{"compound": "rubidium manganese nitride (RbMnN2)", "space_group": "Fd-3m", "method": "GGA-PBE", "unit cell volume (32 atoms) [Å³]": 518.4, "volume per atom [Å³]": 16.20}
{"compound": "lanthanum manganese cobalt silicide (La2MnCoSi6)", "space_group": "Amm2", "method": "HSE", "unit cell volume (Z = 2) [Å³]": 336.7}
{"compound": "Ti-W-Mo-Ni compound TiWMoNi", "space_group": "F-43m", "method": "EAM (force field)", "unit cell volume (16 atoms) [Å³]": 244.5}
{"compound": "indium gallium aluminum phosphide (In2Ga2AlP5)", "space_group": "R3m", "method": "PET-OMat-S (machine-learned potential)", "volume of the conventional unit cell (hexagonal axes) [Å³]": 691.1, "number of formula units Z": 3, "volume per atom [Å³]": 23.04}
{"compound": "Ga2NAs", "space_group": "Pmc21", "method": "GAM", "volume of the unit cell [Å³]": 142.0, "number of formula units Z": 2}
{"compound": "lead niobium titanium oxide (Pb2NbTiO6)", "space_group": "P4mm", "method": "GGA-PBEsol", "unit-cell volume [Å³]": 126.5, "number of atoms in the cell": 10}
{"compound": "RbPO3", "space_group": "Cmcm", "method": "r²SCAN", "conventional cell volume [Å³]": 374.8, "number of atoms in the cell": 20, "volume per atom [Å³]": 18.74}
{"compound": "Ni-Cu-Sn compound Ni2CuSn", "space_group": "Amm2", "method": "CHGNet 0.3.0 (machine-learned potential)", "unit-cell volume (16 atoms) [Å³]": 212.7, "volume per atom [Å³]": 13.29}